Calculated properties

DFT-r2SCAN predicts that CeIr2B2 (I4/mmm, No. 139) has a unit cell volume (Z = 2) of 149.6 Å³.
r²SCAN+rVV10 predicts that TaWC2 (R-3m, No. 166) has a volume of the conventional unit cell (hexagonal axes, 12 atoms) of 128.0 Å³.
PET-OMat-S+D3(BJ) (machine-learned potential) predicts that 4H-ZnS has a unit cell volume of 155.7 Å³ and a number of formula units Z of 4.
MS2 predicts that ScSI (Pmmn, No. 59) has a conventional cell volume of 189.4 Å³ and a number of formula units Z of 2.
DFT-HSE06 predicts that BaCa3Mg4P4H4 (I4mm, No. 107) has a unit cell volume of 597.1 Å³ and a number of atoms in the cell of 32.
DFT-PBEsol predicts that W4Mo (R-3m) has a cell volume (hexagonal axes) of 234.6 Å³ and a number of atoms in the cell of 15.
DFT-r2SCAN predicts that pucherite (BiVO4) has a volume of the conventional unit cell of 319.3 Å³ and a number of formula units Z of 4.
EAM (force field) gives Ti4Cu5Ni (P4/mmm) a volume of the conventional unit cell of 141.3 Å³ and a number of formula units Z of 1.